First-principles data

Within PET-OMat-S (machine-learned potential), tetragonal HfVO₄ (I4̄m2, #119) is found to have a unit cell volume (Z = 2) of 153.8 Å³.
orthorhombic KLi₂Bi (Pmmn, #59) was studied in DFT-PBEsol, where its cell volume (Z = 2) equals 225.9 Å³.
TlAgAl2F8 (I4/mmm) was studied in SevenNet-l3i5 (machine-learned potential), where its unit cell volume (24 atoms) equals 337.9 Å³.
Within HSE06+D3(BJ), trigonal Hf₂TaSe₄Te₂ (P3m1, #156) is found to have a volume of the conventional unit cell of 214.6 Å³ and a number of atoms in the cell of 9.